Computed values

Calculations on intermetallic ScZnIn₂ (space group #63) with r²SCAN yield a magnitude of the Zn quadrupole coupling constant of 4.84 MHz, a highest ν_NQR(Zn) of 1.29 MHz, a principal component of the electric field gradient at the indium site of -6.70 ×10²¹ V/m², a η of the EFG at In of 0.70, a magnitude of the In quadrupole coupling constant of 125 MHz and a highest ν_NQR(In) of 20.0 MHz.
With r²SCAN+rVV10, we obtain for Ba3BiN2 (space group Cmcm) a magnitude of the N quadrupole coupling constant of 1.93 MHz and a highest ν_NQR(N) of 1.77 MHz.
With r²SCAN, we obtain for intermetallic V₅GaAl₂ (space group #139) a magnitude of the Al quadrupole coupling constant of 7.00 MHz and a highest ν_NQR(Al) of 2.10 MHz.
Calculations on Ca2MnAl2Si3O12(OH) (space group P21/m) with r²SCAN+U yield a magnitude of the H quadrupole coupling constant of 0.261 MHz and a highest ν_NQR(H) of 0.198 MHz.
Calculations on Ba₆N₃IBr₂ (space group #164) with r²SCAN+rVV10 yield a magnitude of the Br quadrupole coupling constant of 33.9 MHz and a highest ν_NQR(Br) of 17.0 MHz.
With r²SCAN, we obtain for Sr₂Pt₄CuP₃ (strontium platinum copper phosphide) (space group #115) a magnitude of the Cu quadrupole coupling constant of 8.10 MHz and a highest ν_NQR(Cu) of 4.05 MHz.
With r²SCAN, we obtain for YAcO2Se (space group P4mm) a magnitude of the O quadrupole coupling constant of 0.365 MHz, a highest ν_NQR(O) of 0.099 MHz, a principal component of the electric field gradient at the selenium site of 2.09 ×10²¹ V/m² and a η of the EFG at Se of 0.00.
Calculations on Hf₃Zr₃CuSb₂ (hafnium zirconium copper antimonide) (space group #189) with r²SCAN yield a magnitude of the Zr quadrupole coupling constant of 13.7 MHz, a highest ν_NQR(Zr) of 4.00 MHz, a principal component of the electric field gradient at the copper site of -0.96 ×10²¹ V/m², a η of the EFG at Cu of 0.00, a magnitude of the Cu quadrupole coupling constant of 5.13 MHz and a highest ν_NQR(Cu) of 2.56 MHz.
Calculations on northupite (Na₃Mg(CO₃)₂Cl) with r²SCAN yield a magnitude of the O quadrupole coupling constant of 7.87 MHz, a highest ν_NQR(O) of 2.09 MHz, a principal component of the electric field gradient at the chlorine site of 0.75 ×10²¹ V/m², a η of the EFG at Cl of 0.00, a magnitude of the Cl quadrupole coupling constant of 1.49 MHz and a highest ν_NQR(Cl) of 0.743 MHz.
With r²SCAN, we obtain for intermetallic SrCu₃Ga₂ (space group #63) a magnitude of the Ga quadrupole coupling constant of 14.7 MHz and a highest ν_NQR(Ga) of 7.83 MHz.
With r²SCAN, we obtain for CaLaIr2Zn (space group Imm2) a magnitude of the La quadrupole coupling constant of 64.2 MHz, a highest ν_NQR(La) of 13.4 MHz, a principal component of the electric field gradient at the zinc site of 10.9 ×10²¹ V/m², a η of the EFG at Zn of 0.47, a magnitude of the Zn quadrupole coupling constant of 32.3 MHz and a highest ν_NQR(Zn) of 9.30 MHz.
With r²SCAN, we obtain for intermetallic SrGa (space group #62) a magnitude of the Ga quadrupole coupling constant of 14.1 MHz and a highest ν_NQR(Ga) of 8.12 MHz.